Simulation summary

## AlInIr2 in P4/mmm, tetragonal
DFT (PBEsol) results
elastic modulus C13: 179.3 GPa
elastic modulus C33: 280.8 GPa
elastic modulus C44: 98.42 GPa
Hill-averaged Poisson ratio: 0.318
speed of sound (longitudinal, polycrystalline): 4.825 km/s
transverse sound velocity vt of the polycrystalline aggregate: 2.494 km/s

## PbAt2 in P63mc, hexagonal
rVV10 results
elastic modulus C13: 12.98 GPa
elastic modulus C33: 26.02 GPa
elastic modulus C44: 8.14 GPa
Hill-averaged Poisson ratio: 0.318

## Zn2Pt2Sm in P4/mmm, tetragonal
DFT (r2SCAN) results
elastic modulus C13: 94.32 GPa
elastic modulus C33: 235.0 GPa
elastic modulus C44: 38.10 GPa
maximum site-projected spin moment: 5.567 Bohr magnetons
Hill-averaged Poisson ratio: 0.348
speed of sound (longitudinal, polycrystalline): 3.713 km/s

## Zn2AgMg in I4/mmm, tetragonal
DFT (PBEsol) results
elastic modulus C13: 70.56 GPa
elastic modulus C33: 97.55 GPa
elastic modulus C44: 47.41 GPa
Drude plasma energy ħω_p averaged over directions: 7.406 eV
ab-plane unscreened plasma frequency: 8.020 eV
intraband plasma frequency ωp (E ∥ c): 5.992 eV